InRh2Np2 (P4/mbm); r2SCAN meta-GGA; formation enthalpy: -0.7 eV atom⁻¹
1L tungsten disulfide supported on gallium (010); r2SCAN+rVV10; unrelaxed W_sep: 0.353 J/m²; sheet-to-surface distance: 3.10 angstrom; WF of the contact: 4.80 eV